With r2SCAN+rVV10, we obtain for monoclinic MgO₂Sn [P2₁/m] a cell volume V (8 atoms) of 125.4 Å³ and a volume per atom of 15.67 Å³.